We ran r2SCAN+rVV10 on Im-3m Fe(100) on Fm-3m HfC(100) and found that its work of separation is 2.47 J/m², its shortest distance across is 2.04 Å and its contact potential is -0.428 eV.